Task: estimate the DFT (r2SCAN) result for Si: silicon with 2 P added and 3 Si removed, in charge state +1, structure ddafbe.
Answer: energy relative to the initial configuration -0.78 eV